Simulation summary

## intermetallic Zr5Mn4Fe in No. 123
r2SCAN meta-GGA results
optical reflectivity R at 450 nm: 43 %
optical reflectivity R at 550 nm: 44 %
optical reflectivity R at 633 nm: 48 %
optical reflectivity R at 650 nm: 49 %

## rubidium cerium terbium selenide (Rb3CeTb3Se8) in No. 166
HSE06 hybrid DFT results
remark: 4f levels left out
calculated band-gap energy: 2.0 eV

## SbNS in No. 14
optB88-vdW results
calculated minimum direct band gap: 1.069 eV

## Cu2MnI4 in P-42m
HSE06 hybrid DFT results
calculated band-gap energy: 3.2 eV

## NiAl8 in I4/mmm
r2SCAN meta-GGA results
Fermi-level DOS projected onto Ni 3d orbitals (per eV per Ni atom): 0.48
Fermi-level DOS projected onto Al 3p orbitals (per eV per Al atom): 0.26

## strontium aluminum selenide (SrAl2Se4) in No. 66, Si(Al)
HSE06 hybrid DFT results
remark: further charges may be stable
(−1/+1) CTL above the VBM: 2.87 eV
(−1/+1) CTL below the CBM: 1.23 eV
(−3/−1) CTL above the VBM: 3.74 eV
(−3/−1) CTL below the CBM: 0.36 eV

## La17Al4Ge9N33 in No. 216
r2SCAN meta-GGA results
distance to the convex hull: 0.0 meV atom⁻¹
cohesive energy: 5.53 eV atom⁻¹
ρ: 6.20 g/cm³

## wurtzite AlN in No. 186, Ca(Al)-B(Al) pair
HSE06 hybrid DFT results
M_tot (q = +1): 2 μ_B
M_tot (q = 0): 1 μ_B
M_tot (q = -1): 0 μ_B